Q: What does rev-vdW-DF2 give for tetradymite-type Bi2Te2Se?
A: The unit cell volume (hexagonal axes, 15 atoms) is 493.9 Å³ and the volume per atom is 32.93 Å³.

Q: What does r2SCAN+D3(BJ)-ATM+SOC give for Pd3Pt4Si [I4/mmm, no. 139]?
A: The cell volume V is 233.5 Å³ and the number of formula units Z is 2.

Q: What does r2SCAN meta-GGA give for NbCaBaNaO5 [P4/nmm, no. 129]?
A: The conventional cell volume is 259.7 Å³ and the number of formula units Z is 2.

Task: estimate the HSE06 hybrid DFT result for Tb2GaAlO6 [P21/c].
Answer: cell volume (20 atoms) 212.4 Å³